DFT results

Ta2Nb2AsBi3 (Pmm2)
functional: PBEsol
remark: without LO-TO splitting
highest-frequency Γ mode without LO–TO splitting: 230 cm^-1

Bi2ScAlO6 (P2_1/c)
functional: r²SCAN
remark: without LO-TO splitting
highest-frequency Γ mode without LO–TO splitting: 670 cm^-1

cubic double perovskite Sr2GaTaO6
functional: r²SCAN
remark: has imaginary modes; without LO-TO splitting
highest-frequency Γ mode without LO–TO splitting: 870 cm^-1

CaSc2O4 (Cmcm)
functional: r²SCAN
remark: without LO-TO splitting
highest-frequency Γ mode without LO–TO splitting: 681 cm^-1